formula  space group  method  result
Nb₃Be₂B₂  Immm  PBEsol  cell volume V (Z = 2) 156.1 Å³; volume per atom 11.15 Å³
NiTeBr  R3m  rVV10  volume of the unit cell (hexagonal axes) 212.6 Å³; number of atoms in the cell 9
Zr4CN3  P63/mmc  r2SCAN  cell volume 196.8 Å³; number of atoms in the cell 16
Cs2SnCl3I3  R3m  PBE  unit cell volume (hexagonal axes) 1122 Å³; number of atoms in the cell 27
HfZr₂O₆  P3̄m1  MACE-MPA-0 (machine-learned potential)  conventional cell volume 101.3 Å³; number of formula units Z 1
PdPtS₂  P2/m  MACE-MPA-0 (machine-learned potential)  unit cell volume (8 atoms) 153.5 Å³
NaZn₄Ga  P6̄m2  r²SCAN+rVV10  conventional cell volume 101.8 Å³; number of atoms in the cell 6; volume per atom 16.96 Å³
MgTi2  Cmcm  r2SCAN  unit-cell volume 226.0 Å³; number of formula units Z 4; volume per atom 18.83 Å³
Cd₂GaBi₅  Cm  PBEsol  cell volume (Z = 2) 457.6 Å³; volume per atom 28.60 Å³
RbCN  R3m  r2SCAN  unit cell volume (hexagonal axes, 9 atoms) 196.0 Å³
NiRu2  I4/mmm  PBEsol  volume of the unit cell (Z = 2) 74.92 Å³
Pb₂RuSnO₆  P4/mmm  MACE-MPA-0 (machine-learned potential)  volume of the conventional unit cell 134.5 Å³; number of formula units Z 1
SrLa₂Co₃O₉  P1̄  r2SCAN  unit cell volume (Z = 2) 337.8 Å³; volume per atom 11.26 Å³
CaLu₄ON₄  P4/nmm  r2SCAN  unit-cell volume (Z = 2) 267.6 Å³
KLiNb₂Se₆  R3  PBEsol  unit cell volume (hexagonal axes) 852.6 Å³; number of formula units Z 3
CeLaTa₂S₂  P4mm  PBE  cell volume V 144.4 Å³; number of formula units Z 1
Pt₇Ag₄  C2/m  r2SCAN  unit-cell volume (Z = 2) 348.9 Å³; volume per atom 15.86 Å³
cubic aluminium nitride  F4̄3m  PBE  unit-cell volume (Z = 4) 85.22 Å³; volume per atom 10.65 Å³
cubic BaFeO₃  Pm3̄m  PBEsol  unit cell volume 59.52 Å³; number of formula units Z 1
H2SeO3  P212121  r²SCAN+D4  unit cell volume (24 atoms) 266.9 Å³
InCuHfSeS₂  P2₁/m  r2SCAN  unit cell volume (Z = 2) 274.8 Å³
rock-salt stannous telluride  Fm3̄m  WC  cell volume V 253.1 Å³; number of formula units Z 4
AlB2-type yttrium diboride  -  SevenNet-l3i5 (machine-learned potential)  unit cell volume (Z = 1) 36.52 Å³; volume per atom 12.17 Å³
GeSb₂S₂Te₂  Cm  LDA  cell volume (28 atoms) 777.6 Å³
La₄H₈BrCl₃  Pm  r²SCAN+D3(BJ)  cell volume (Z = 1) 281.1 Å³
rock-salt HfN  Fm-3m  CHGNet 0.3.0 (machine-learned potential)  unit cell volume (Z = 4) 93.11 Å³; volume per atom 11.64 Å³
CuAu-ordered Ga₂SbAs  -  r²SCAN+rVV10  cell volume 101.7 Å³; number of formula units Z 1
B2 TiAu  Pm-3m  r2SCAN  unit-cell volume (2 atoms) 34.60 Å³
Sc₅Ru₄Rh  P4/mmm  PBEsol  cell volume 159.2 Å³; number of formula units Z 1
Ti₆Ga₂C  Fm3̄m  PET-OMat-S (machine-learned potential)  unit cell volume (Z = 4) 548.8 Å³
Zn₂SSe  P4̄m2  MACE-MPA-0 (machine-learned potential)  conventional cell volume 87.75 Å³; number of formula units Z 1
Fe₂OF₃  Pmn2₁  r²SCAN+U  unit-cell volume (Z = 2) 139.7 Å³